DFT results

We ran r2SCAN on Ta2Pd3Pt2 in No. 12 and found that its B0 is 249 GPa.

We ran r²SCAN+rVV10 with HSE06 band edges on Hg on Mg's site in Mg3HgSe4 in Pmn21 (site 2a at 0 0.17 0, in the growth that favours it most) and found that its ΔHf (EF = E_VBM + Eg/2) is 0.11 eV.